r2SCAN+rVV10 gives Sr3SbAs (#59) a cell volume V (10 atoms) of 351.4 Å³.
DFT (r2SCAN) gives Y3CoAl3Sn2 (P-62m) a unit-cell volume (Z = 1) of 192.5 Å³.
r2SCAN+rVV10 gives cubic CaTa2O6 a unit-cell volume (Z = 4) of 467.6 Å³.
DFT (r2SCAN) gives spinel Ni3O4 a volume of the conventional unit cell of 533.7 Å³ and a number of atoms in the cell of 56.